Calculated properties

r2SCAN+rVV10 predicts that SnPb2S2Cl2 (C2/m) has a hole mass (at 7° from the normal to the bc plane) of 0.39 m_e, a hole mass (along b) of 2.4 m_e and a hole mass (at 7° from c) of 2.5 m_e.

r2SCAN+rVV10 predicts that tetragonal ZnGeAs2(100) covered by cubic YSe(100) has a shortest distance across of 2.87 Å and an interface dipole of -1.13 eV.

r2SCAN+rVV10 and r2SCAN predicts that GaZnAgTe3 (Cm) has an elastic constant (C11) of 86.1 GPa, an elastic constant (C12) of 29.5 GPa, an elastic constant (C13) of 36.3 GPa, an elastic constant (C22) of 77.3 GPa, an elastic constant (C23) of 38.6 GPa and an elastic constant (C33) of 78.5 GPa.

r2SCAN predicts that Rh2TaY (P4/mmm) has a shear modulus of 43.0 GPa, a Young's modulus of 118 GPa, a Poisson ratio of 0.37, a density of 10.9 g/cm³, a hydrostatic bulk modulus of 151 GPa and a universal anisotropy index of 0.19.

r2SCAN+U predicts that Pu3YK4O12 (P-1) has a net moment of 0.00 μB/atom.

optB88-vdW gives Bi3SnSb6 (R3m) an energy of formation of 0.01 eV/atom.

r2SCAN+SOC predicts that negative charge carriers (e⁻) in VZn2N3 (Cmc21) has a highest power factor over relaxation time (300 K) of 3.7 ×10¹⁰ W/(m K² s), a highest power factor over relaxation time (600 K) of 9.5 ×10¹⁰ W/(m K² s) and a highest power factor over relaxation time (900 K) of 16 ×10¹⁰ W/(m K² s).

r2SCAN+rVV10 gives InGa3As4 (P-43m) a field gradient Vzz (In) of 0.00 ×10²¹ V/m², a field gradient Vzz (Ga) of -1.23 ×10²¹ V/m², a field gradient's asymmetry (Ga) of 0.00, a quadrupole coupling size (Ga) of 5.10 MHz, a highest NQR line (Ga) of 2.55 MHz and a field gradient Vzz (As) of -3.17 ×10²¹ V/m².